Simulation summary

We ran PBE on CaFeCO2 in P4/mmm, #123 and found that its cell volume V is 56.86 Å³ and its number of formula units Z is 1.
We ran PBEsol on Ba4Cu5Ag in Amm2 and found that its cell volume V is 546.2 Å³ and its number of atoms in the cell is 20.
When Ni3Pt7 in C2/m is calculated with r2SCAN, the cell volume V is 282.0 Å³ and the number of formula units Z is 2.
We ran PBEsol on Cd2ZnSeSTe in Imm2, #44 and found that its cell volume V is 320.0 Å³, its number of formula units Z is 2 and its volume per atom is 26.67 Å³.